First-principles data

At the GGA-PBEsol level, HfZrB4 (P6/mmm) (1 + 1 superlattice) shows an average volume per atom of 9.9 Å3/atom.
According to r²SCAN, CuAu2Zn (I-4m2) has an average volume per atom of 15.1 Å3/atom.
At the HSE12 level, orthorhombic Rb4Li2BiSb (Amm2) shows an average volume per atom of 40.5 Å3/atom.
According to r²SCAN, cubic Hf2CoRh (Fm-3m) has an average volume per atom of 16.7 Å3/atom.
According to HSE, tetragonal Zn2SiSe4 (I-4) has an average volume per atom of 23.6 Å3/atom.
According to DFT-LDA, MoNbS4 (P-6m2) has an average volume per atom of 17.5 Å3/atom.
According to GGA-PBEsol, rhombohedral molybdenum(III) oxide (R-3c) ([11-20] axis strained uniaxially by -1%) has an average volume per atom of 10.3 Å3/atom.
At the r²SCAN level, Ga3In4As4Sb3 (R3m) shows an average volume per atom of 28.7 Å3/atom.